| crystal | method | remark | mean Born charge (Al) [e] | mean Born charge (N) [e] | mean Born charge (O) [e] | mean Born charge (Zr) [e] |
|---|---|---|---|---|---|---|
| a-Al0.94Zr0.06OxNy (N/(N+O) = 0.12) | r2SCAN+rVV10 | a learned potential made the glass | 2.75 | -2.20 | -1.95 | 4.46 |